## Ca3Cu2S2F4 (#139)
r²SCAN results
smallest direct gap of the r2SCAN band structure underlying the model: 2.21 eV